{"formula": "Hf2InTe4", "sg": "P2/m", "xc": "optB88-vdW", "density of states within about 0.2 eV of the Fermi energy [states/eV per atom]": 0.411}
{"formula": "Pd2As2O7", "sg": "C2/c, no. 15", "xc": "r2SCAN", "E_g (r2SCAN, no SOC) [eV]": 1.16}